According to r2SCAN+rVV10, tetragonal W3Ag2Ni (P4/mmm, tetragonal) has a unit cell volume of 89.95 Å³ and a number of atoms in the cell of 6.
According to rVV10, trigonal SnWS2Se2 (P3m1, trigonal) has a volume of the unit cell of 134.1 Å³ and a number of formula units Z of 1.
According to PET-OMAD-S (machine-learned potential), rhombohedral CGe2Si2 (R3m, rhombohedral) has a volume of the unit cell (hexagonal axes) of 498.7 Å³ and a number of formula units Z of 6.
At the PBE level, AuCu3-type YSn3 (Pm-3m) shows a cell volume (4 atoms) of 105.4 Å³.
At the PBEsol level, tetragonal FrLiHgTe2 (I-4m2, tetragonal) shows a unit cell volume of 331.9 Å³, a number of formula units Z of 2 and a volume per atom of 33.19 Å³.
According to PBE+U, monoclinic Rb2CoP2O7 (Cc, monoclinic) has a cell volume V of 887.0 Å³ and a number of atoms in the cell of 48.
At the r2SCAN+rVV10 level, tetragonal Tl3Bi2O4Br3 (P4/mmm, tetragonal) shows a unit-cell volume (Z = 1) of 258.5 Å³.
According to r2SCAN+rVV10, Pb4CuO4Br (C2/m) has a unit cell volume (20 atoms) of 419.4 Å³.
According to r2SCAN+D4, orthorhombic C2N2Se3 (Pnma, orthorhombic) has a volume of the unit cell (28 atoms) of 595.0 Å³.
At the PBEsol level, Au2PdAg (F-43m) shows a cell volume of 261.1 Å³ and a number of formula units Z of 4.
At the PBEsol level, orthorhombic MnPd2 (Pnma, orthorhombic) shows a cell volume V of 170.6 Å³ and a number of atoms in the cell of 12.
At the r²SCAN level, Ga2TiO5 (Cmcm) shows a unit-cell volume (Z = 4) of 354.9 Å³ and a volume per atom of 11.09 Å³.
At the MACE-MPA-0 (machine-learned potential) level, tetragonal ScTiPd6 (P4/mmm, tetragonal) shows a volume of the unit cell (Z = 1) of 125.9 Å³ and a volume per atom of 15.74 Å³.
According to r2SCAN+rVV10, BaCaZn (Cmcm) has a cell volume (Z = 4) of 457.7 Å³ and a volume per atom of 38.14 Å³.
According to PBEsol, tetragonal Be4ZnS5 (I-4m2, tetragonal) has a unit-cell volume of 302.5 Å³, a number of formula units Z of 2 and a volume per atom of 15.12 Å³.
At the PBEsol level, orthorhombic PbSi5C6 (Pmm2, orthorhombic) shows a volume of the conventional unit cell of 136.3 Å³ and a number of formula units Z of 1.